Simulation summary

compound & symmetry & theory & remark & result \\
\hline
half-Heusler ZrPdGe & - & DFT (r2SCAN) & - & magnetic moment per formula unit 0.00 μB \\
TiS & P$\bar{6}$m2, #187 & r2SCAN+rVV10 & - & magnetic moment 0.00 μB per formula unit \\
Ni$_{2}$O$_{3}$ & R$\bar{3}$, #148 & r2SCAN+U & - & total magnetic moment 2.0 μB per formula unit \\
Y2BiScS6 & Ibca & DFT (r2SCAN) & - & total magnetic moment 0.00 μB per formula unit \\
β-GeSe$_{2}$ & P2$_{1}$/c, #14 & HSE06+D3 & - & magnetic moment 0.00 μB per formula unit \\
RbCuO$_{2}$ & Cmcm, #63 & r2SCAN+rVV10 & - & net magnetic moment 0.00 μB/formula unit \\
CaPr2Sn2 & P4/mbm & DFT (r2SCAN) & 4f moments left out & magnetic moment per formula unit 0.00 μB \\
MnPt$_{2}$Cu & P4/mmm, #123 & DFT (r2SCAN) & - & magnetic moment per formula unit 0.00 μB \\
Ca$_{2}$Ag$_{7}$ & Cmcm, #63 & DFT (r2SCAN) & - & net moment 0.00 μB/formula unit \\
V$_{3}$Mn$_{3}$RuGa & R$\bar{3}$m, #166 & DFT (r2SCAN) & - & net moment per formula unit 2.98 μB \\
MoCr$_{3}$ & Cmcm, #63 & DFT (LDA) & - & net magnetic moment 0.00 μB per formula unit \\
MgCoO$_{2}$ & C2/c, #15 & r2SCAN+U & - & magnetic moment 0.00 μB per formula unit \\